Calculations on ZnSb (Imm2) with r²SCAN+rVV10 yield a C_abs/V of a small sphere in water (400–700 nm) of 13 μm²/μm³ and a C_abs/V of a small sphere in water (700–1350 nm) of 3.6 μm²/μm³. With r²SCAN, we obtain for Sr₅SnGe₂ (I4/mcm) a C_abs/V of a small sphere in water (400–700 nm) of 14 μm²/μm³ and a C_abs/V of a small sphere in water (700–1350 nm) of 3.4 μm²/μm³. With r²SCAN, we obtain for Nb₂Au (P4/nmm) a C_abs/V of a small sphere in water (400–700 nm) of 11 μm²/μm³ and a C_abs/V of a small sphere in water (700–1350 nm) of 4.2 μm²/μm³. With r²SCAN, we obtain for PtZnIn (P6̄2m) a C_abs/V of a small sphere in water (400–700 nm) of 18 μm²/μm³ and a C_abs/V of a small sphere in water (700–1350 nm) of 2.1 μm²/μm³. Calculations on AgAsSe (P2₁) with r²SCAN yield a C_abs/V of a small sphere in water (400–700 nm) of 6.8 μm²/μm³ and a C_abs/V of a small sphere in water (700–1350 nm) of 1.9 μm²/μm³. With r²SCAN, we obtain for La3Pt8Ga (R3m) a C_abs/V of a small sphere in water (400–700 nm) of 12 μm²/μm³ and a C_abs/V of a small sphere in water (700–1350 nm) of 5.3 μm²/μm³. With r²SCAN, we obtain for Zr₄N₃ (C2/m) a C_abs/V of a small sphere in water (400–700 nm) of 16 μm²/μm³ and a C_abs/V of a small sphere in water (700–1350 nm) of 4.9 μm²/μm³. With r²SCAN, we obtain for La₃Mg₂Au₃Al (Amm2) a C_abs/V of a small sphere in water (400–700 nm) of 22 μm²/μm³ and a C_abs/V of a small sphere in water (700–1350 nm) of 5.2 μm²/μm³. With r²SCAN, we obtain for Y₂MgRh₂ (C2/c) a C_abs/V of a small sphere in water (400–700 nm) of 15 μm²/μm³ and a C_abs/V of a small sphere in water (700–1350 nm) of 5.9 μm²/μm³. With r²SCAN, we obtain for TiNiRuRh (Pmmm) a C_abs/V of a small sphere in water (400–700 nm) of 7.4 μm²/μm³ and a C_abs/V of a small sphere in water (700–1350 nm) of 3.2 μm²/μm³. With r²SCAN, we obtain for Ca₂Mg₃Ag₂ (C2/m) a C_abs/V of a small sphere in water (400–700 nm) of 25 μm²/μm³ and a C_abs/V of a small sphere in water (700–1350 nm) of 3.4 μm²/μm³. With r²SCAN, we obtain for LaIrPtGe2 (P4/nmm) a C_abs/V of a small sphere in water (400–700 nm) of 16 μm²/μm³ and a C_abs/V of a small sphere in water (700–1350 nm) of 6.0 μm²/μm³. Calculations on La4YAg5 (P4/mmm) with r²SCAN yield a C_abs/V of a small sphere in water (400–700 nm) of 28 μm²/μm³ and a C_abs/V of a small sphere in water (700–1350 nm) of 7.6 μm²/μm³. With r²SCAN, we obtain for NiAuZn (Cm) a C_abs/V of a small sphere in water (400–700 nm) of 15 μm²/μm³ and a C_abs/V of a small sphere in water (700–1350 nm) of 4.9 μm²/μm³. Calculations on LaAg6Zn2 (P4/mmm) with r²SCAN yield a C_abs/V of a small sphere in water (400–700 nm) of 27 μm²/μm³ and a C_abs/V of a small sphere in water (700–1350 nm) of 2.5 μm²/μm³. Calculations on CaYPt₂Ga₂ (P3̄m1) with r²SCAN yield a C_abs/V of a small sphere in water (400–700 nm) of 28 μm²/μm³ and a C_abs/V of a small sphere in water (700–1350 nm) of 6.0 μm²/μm³.